{"compound": "Al4Cr", "space_group": "I4/m, #87", "system": "antiferromagnetic order between adjacent (001) planes", "method": "HSE06", "remark": "doubtful: it includes the strain energy of another functional's geometry", "energy relative to the FM-initialized state [meV per Cr atom]": -504.4}